Simulation summary

DFT-r2SCAN gives Pd6CuSn (space group P4/mmm) a Sn 5p PDOS per atom integrated over occupied states of 2.4 and a band center ε_5p − E_F of occupied Sn states of -4.25 eV.
DFT-HSE06 gives the W interstitial (W_{i}) in rhombohedral YOF (remark: further charges may be stable) a ZPL of the conduction-band-to-defect transition (initial charge state +3) of 4.07 eV, a Franck–Condon shift for electron capture at charge +3 of 0.91 eV, a mean phonon energy of the q → q − 1 electron-capture transition with q = +3 of 60 meV, a Huang–Rhys factor (lower bound) for electron capture in the +3 charge state of 15.3, a classical CC-diagram barrier to nonradiative electron trapping by a defect of charge +3 of 2.74 eV and an E_em (radiative e⁻ capture, initial charge +3) of 3.16 eV.
DFT-r2SCAN gives Ti2ZnGa (space group Fm-3m) a site-resolved magnetic moment (Ti) of 0.34 μ_B.
DFT-r2SCAN predicts that SnF4 (space group I41/amd) has a centre of the most intense infrared absorption band of 499 cm⁻¹, an intensity of the strongest infrared line of 538 km/mol, an infrared intensity sum of 1178 km/mol and a highest infrared-active longitudinal optical mode frequency of 597 cm⁻¹.